Calculations on Zr4BiSb (I4mm) with DFT-r2SCAN yield a plasma frequency of 3.51 eV, a rms Fermi velocity of 4.20 ×10⁵ m/s, a resistivity times mean free path of 18.0 ×10⁻¹⁶ Ω m², a lowest plasma frequency of 2.39 eV, a highest plasma frequency of 3.96 eV and a resistivity times mean free path along best axis of 14.7 ×10⁻¹⁶ Ω m².